Simulation summary

PBEsol run on BaAgP (space group Cmcm) finished: cell volume = 300.5 Å³, number of formula units Z = 4, volume per atom = 25.04 Å³
r²SCAN run on barium fluorohydride (space group F-43m) finished: cell volume = 245.2 Å³, number of formula units Z = 4
PBEsol run on wurtzite manganese mononitride finished: cell volume = 37.96 Å³, number of atoms in the cell = 4
r²SCAN run on Ti2V2Ir (space group I4/mmm) finished: cell volume (10 atoms) = 145.1 Å³, volume per atom = 14.51 Å³
PBEsol run on CoIn8 (space group P-62m) finished: cell volume (9 atoms) = 205.2 Å³, volume per atom = 22.80 Å³
r²SCAN+U run on K2Na4Fe2O5 (space group P42/mnm) finished: cell volume = 419.6 Å³, number of formula units Z = 2, volume per atom = 16.14 Å³
MACE-MPA-0 (machine-learned potential) run on NdIrAuSi3 (space group P-6m2) finished: cell volume = 106.0 Å³, number of formula units Z = 1
PBEsol run on Cu2HgSiSeS2Te (space group Cm) finished: cell volume = 345.5 Å³, number of formula units Z = 2, volume per atom = 21.60 Å³
r²SCAN run on MgV2Ru3 (space group P4/mmm) finished: cell volume (Z = 1) = 83.46 Å³
PET-OMat-S (machine-learned potential) run on La3TlZn2 (space group P-3m1) finished: cell volume = 170.9 Å³, number of atoms in the cell = 6
r²SCAN run on LaSc3Se4O4 (space group C2) finished: cell volume (24 atoms) = 406.9 Å³
PBEsol run on WRuIrCo (space group Pmmm) finished: cell volume (4 atoms) = 52.89 Å³